DFT results

r²SCAN gives Sc6Zr2Ti (P4_2/mnm) a density of states at the Fermi energy of 1.12 per eV per atom. r²SCAN gives YHf2Ga9 (P4/mmm) a density of states at the Fermi energy of 0.30 per eV per atom. r²SCAN gives CaLaAu2Zn2 (P-3m1) a density of states at the Fermi energy of 0.61 per eV per atom. r²SCAN gives Y4RuRh (C2/c) a density of states at the Fermi energy of 0.63 per eV per atom. r²SCAN gives MnCo2Al4 (R-3m) a density of states at the Fermi energy of 0.33 per eV per atom. r²SCAN gives V4GaAl (Cmmm) a density of states at the Fermi energy of 0.82 per eV per atom. r²SCAN gives ZrNi6Ge6 (P6/mmm) a density of states at the Fermi energy of 0.70 per eV per atom. r²SCAN gives ZrMn6Si6 (P6/mmm) a density of states at the Fermi energy of 0.23 per eV per atom. r²SCAN gives Zn7Al6 (R-3m) a density of states at the Fermi energy of 0.32 per eV per atom. r²SCAN+rVV10 gives CaLa2Bi9 (P4/mmm) a density of states at the Fermi energy of 0.53 per eV per atom. r²SCAN gives Cu6MnWSe8 (P-4m2) a density of states at the Fermi energy of 0.23 per eV per atom. r²SCAN gives Ca2LaAg6 (P6/mmm) a density of states at the Fermi energy of 0.51 per eV per atom.